Computed values

When monoclinic Ti$_{2}$HfSc$_{3}$N$_{6}$ (C2/m) is calculated with r2SCAN, the electric field gradient V$_{zz}$ at Hf is 0.70 ×10²¹ V/m², the Hf-site field-gradient asymmetry parameter is 0.64, the absolute value of the nuclear quadrupole coupling constant of hafnium is 57.4 MHz, the Hf NQR frequency ν$_{NQR}$ (highest line) is 11.8 MHz, the electric field gradient V$_{zz}$ at Ti is -0.50 ×10²¹ V/m² and the Ti-site field-gradient asymmetry parameter is 0.23.

When Nd4Cu2O7 (C2/m) is calculated with an optimally tuned hybrid (remark: 4f levels left out), the calculated band gap is 4.0 eV.